{"compound": "paramontroseite vanadium dioxide", "method": "DFT-PBEsol", "unit cell volume [Å³]": 125.0, "number of atoms in the cell": 12, "volume per atom [Å³]": 10.42}